{"formula": "tetragonal strontium palladium gold germanide SrPdAuGe2", "sg": "#119", "xc": "r2SCAN", "strontium 4d density of states at the Fermi energy per eV per strontium atom": 0.44, "palladium 4d density of states at the Fermi energy per eV per palladium atom": 0.36, "gold 5d density of states at the Fermi energy per eV per gold atom": 0.15, "germanium 4s density of states at the Fermi energy per eV per germanium atom": 0.053, "germanium 4p density of states at the Fermi energy per eV per germanium atom": 0.49}
{"formula": "tetragonal ordered YNbGe0.5Si0.5", "sg": "#99", "xc": "r2SCAN", "yttrium 4d density of states at the Fermi energy per eV per yttrium atom": 0.39, "niobium 4d density of states at the Fermi energy per eV per niobium atom": 0.47, "germanium 4s density of states at the Fermi energy per eV per germanium atom": 0.004, "germanium 4p density of states at the Fermi energy per eV per germanium atom": 0.088, "silicon 3p density of states at the Fermi energy per eV per silicon atom": 0.077}
{"formula": "tetragonal Ba2Au3Zn4Al intermetallic", "sg": "#115", "xc": "r2SCAN", "barium 5d density of states at the Fermi energy per eV per barium atom": 0.85, "gold 5d density of states at the Fermi energy per eV per gold atom": 0.063, "zinc 3d density of states at the Fermi energy per eV per zinc atom": 0.007, "aluminum 3p density of states at the Fermi energy per eV per aluminum atom": 0.71}
{"formula": "orthorhombic zirconium platinum silicide Zr3Pt4Si4", "sg": "#71", "xc": "r2SCAN", "zirconium 4d density of states at the Fermi energy per eV per zirconium atom": 0.33, "platinum 5d density of states at the Fermi energy per eV per platinum atom": 0.14, "silicon 3p density of states at the Fermi energy per eV per silicon atom": 0.083}